Formula  Space group  System  Method  Remark  Result
C16H30Al2N2O2  #2  -  r2SCAN+rVV10  -  minimum hydrogen–carbon bond distance d_min 1.08 Å; minimum carbon–oxygen bond distance d_min 1.30 Å; minimum nitrogen–carbon bond distance d_min 1.32 Å; minimum aluminum–oxygen bond distance d_min 1.81 Å
CsSi8H  P2/m  -  DFT (r2SCAN)  -  magnetic moment 0.00 μB per atom
LiMn2O4  #12  -  r2SCAN+U shifted to the HSE06 gap  -  calculated absorption onset energy minus bandgap 0.37 eV; direct absorption edge (α = 10 μm⁻¹) 2.89 eV; coefficient of direct absorption for 589 nm light 0.00 per μm; ideal PCE at 0.5 μm absorber thickness (direct transitions only) 10.9 %
KIrTe2  #164  -  DFT (PBEsol)  doubtful  harmonic mean of the directional hole effective masses 1.139 m_0
Cd3AsIBr2  #6  -  r2SCAN+rVV10 shifted to the HSE06 gap  -  calculated absorption onset energy minus bandgap 0.13 eV; direct absorption edge (α = 10 μm⁻¹) 2.96 eV; coefficient of direct absorption for 589 nm light 1.7 per μm; ideal PCE at 0.5 μm absorber thickness (direct transitions only) 23.7 %
TlCu2MnS4  #121  -  DFT (r2SCAN)  -  average net Bader charge per Tl atom 0.90 e; average net Bader charge per Cu atom 0.60 e; average net Bader charge per Mn atom 1.22 e; average net Bader charge per S atom -0.83 e
In2TiO5  #62  -  Boltzmann equation in r2SCAN  -  relative coherence contribution to the lattice thermal conductivity at 300 K (BTE, r2SCAN) 15.09 %; r2SCAN BTE mode-averaged phonon linewidth normalized by frequency at 300 K 3.47 %; average lattice thermal conductivity at 300 K from the Boltzmann transport equation with r2SCAN 5.25 W/m-K; average lattice thermal conductivity at 300 K for a grain size of 20 nm (r2SCAN) 2.45 W/m-K
La2NbAg  #51  -  DFT (r2SCAN)  -  volume 27.9 A^3/atom
bixbyite In2O3  -  (O_i + Ga_In) complex  DFT (r2SCAN)  -  binding energy E_b (positive if bound) for Ga_In[0] + O_i[2+] ⇌ (Ga_In–O_i)[2+] 0.56 eV; binding energy E_b (positive if bound) for Ga_In[0] + O_i[+] ⇌ (Ga_In–O_i)[+] 0.53 eV; binding energy E_b (positive if bound) for Ga_In[0] + O_i[0] ⇌ (Ga_In–O_i)[0] 0.44 eV
BaMnAm2S5  I4/mcm  -  DFT (r2SCAN)  -  formation energy from the elements -1.90 eV per atom
Zr6MoRh  #139  -  DFT (r2SCAN)  -  absorptive part of the interband relative permittivity at 3 eV 18; absorptive part of the interband relative permittivity at 5 eV 9.8
ZnMnCr4S8  F-43m  -  DFT (r2SCAN)  -  3d orbital population per Zn atom (occupied states) 10; mean energy of the filled zinc 3d states measured from the valence band edge -6.84 eV; 3d orbital population per Mn atom (occupied states) 5.3; mean energy of the filled manganese 3d states measured from the valence band edge -2.62 eV; 3d orbital population per Cr atom (occupied states) 4.7; mean energy of the filled chromium 3d states measured from the valence band edge -2.25 eV
NaLaTi2O6  #31  -  r2SCAN shifted to the HSE06 gap  -  refractive index in the long-wavelength limit 2.25; clamped-ion dielectric permittivity ε(∞) 5.08; 589 nm refractive index 2.34; birefringence in the long-wavelength limit 0.011; birefringence Δn at 589 nm 0.015; reciprocal dispersive power 19
LiTlAgCl5  C2/c  -  r2SCAN+rVV10  -  main component V_zz of the EFG tensor at Ag 6.51 ×10²¹ V/m²; EFG asymmetry parameter η at the Ag site 0.90
CdS(10-10) [P6_3mc] deposited on TiO2(110) [P4_2/mnm]  -  -  r2SCAN+rVV10 with HSE06 band edges  -  VBO (CdS − TiO2) 1.40 eV; CBO (CdS − TiO2) 0.22 eV
Ni2Te3O8  #15  -  r2SCAN+U  -  density 5.64 g/cm^3; E_hull (compound itself excluded from the hull) -19 meV per atom
InAsSe3  #12  point defect F_Se, site 4i at 0.32 0 0.41  hybrid DFT (HSE06)  -  (0/+) level relative to the valence band maximum 0.83 eV; donor ionization energy (0/+) 0.05 eV
Y2ZrN3  #164  at 16 GPa  HSE12s  -  volume 12.5 A^3/atom
TaVRu2  #225  double counting: fixed, bands: r2scan, kelvin: 600  r2SCAN+DMFT at 600 K with a fixed double counting  -  minimum of the magnetic-ion character at the VBM and at the CBM (DMFT, 0 if gapless or if the gap is set by a wide band) 0.00 %
AuTeI  #14  holes  r2SCAN with spin–orbit coupling  The undoped crystal's own electrons and holes change the coefficient by 10 μV/K or more up to 10¹⁸ per cm³ at 600 K and up to 10¹⁹ at 900 K, and the second set's often at heavier doping and lower temperature too. Those values hang on the gap, and on giving electrons and holes the same relaxation time. r2SCAN usually makes a gap too narrow. HSE06 gives these bands a gap of 1.15 eV  absolute Seebeck coefficient S(T = 600 K) at doping level N = 1e+18 cm⁻³ 667 μV/K; absolute Seebeck coefficient S(T = 600 K) at doping level N = 1e+19 cm⁻³ 480 μV/K; absolute Seebeck coefficient S(T = 600 K) at doping level N = 1e+20 cm⁻³ 287 μV/K; absolute Seebeck coefficient S(T = 600 K) at doping level N = 1e+21 cm⁻³ 123 μV/K
gamma-Na2UF6  -  -  hybrid DFT (HSE06)  -  calculated E_gap 3.63 eV
TaVPt2  #65  -  DFT (r2SCAN)  -  5d orbital population per Ta atom (occupied states) 4.0; DOS-weighted average of E − E_F over occupied Ta 5d states -3.01 eV; 3d orbital population per V atom (occupied states) 3.8; DOS-weighted average of E − E_F over occupied V 3d states -1.74 eV; 5d orbital population per Pt atom (occupied states) 8.8; DOS-weighted average of E − E_F over occupied Pt 5d states -4.35 eV
ScRhGaAl4  P4/mmm  -  DFT (r2SCAN)  -  absolute value of the nuclear quadrupole coupling constant of aluminum 14.5 MHz; highest nuclear quadrupole resonance frequency of aluminum 4.03 MHz
Sr2Ir3PdGe4  #115  -  DFT (r2SCAN)  -  reflectivity (450 nm) 47 %; reflectivity (550 nm) 53 %; reflectivity (633 nm) 63 %; reflectivity (650 nm) 65 %
LuSb2O4Cl  P4/mmm  -  DFT (r2SCAN)  -  pressure derivative of the band gap -21.3 meV/GPa; calculated dE_g/d ln V 1.65 eV; calculated dE_g^dir/d ln V 2.36 eV; bulk modulus 77.7 GPa
K8Bi2Se  #71  -  r2SCAN+rVV10  -  E_hull 21 meV per atom; cohesive energy 2.08 eV per atom; density 3.12 g/cm^3; spin-orbit-corrected formation energy per atom -0.690 eV per atom
Ag3VSeS3  R3m  -  hybrid DFT (HSE06)  -  calculated minimum direct band gap 1.93 eV; calculated SOC-corrected band gap 1.68 eV
Sc6Ga2O  Fm-3m  (110) surface, ending in half a plane of Sc over Sc2Ga2O  DFT (r2SCAN)  -  vacuum work function 2.84 eV
CdSe(110) [F-43m] deposited on Gd2Ti2O7(110) [Fd-3m]  -  -  r2SCAN+rVV10 with HSE06 band edges  4f levels left out  VBO (CdSe − Gd2Ti2O7) 2.07 eV; CBO (CdSe − Gd2Ti2O7) -1.03 eV
Rb3Lu(PO4)2  P-3m1  -  DFT (r2SCAN)  -  volume 15.9 A^3/atom
BiCo2F9  C2  -  GW (G₀W₀@r2SCAN)  -  QP renormalization factor Z_VBM 0.64; Z factor at the conduction band edge 0.59
C12H32N2O20P4Sn6  #2  -  r2SCAN+rVV10  -  E_hull 78 meV per atom; cohesive energy 4.46 eV per atom; density 2.90 g/cm^3; spin-orbit-corrected formation energy per atom -0.922 eV per atom